At the r2SCAN+rVV10 level, RbCuZrTe3 (space group P21/m) shows an energy above hull of 0.0 meV/atom, a cohesive energy of 4.02 eV/atom, a density of 5.48 g/cm³ and a formation energy with spin-orbit coupling of -0.942 eV/atom.